| Compound | Space group | Method | Mixing energy relative to BeTe and BeS in the F-43m structure [meV atom⁻¹] |
|---|---|---|---|
| Be2 S1 Te1 | P-4m2 | PBE | 101.2 |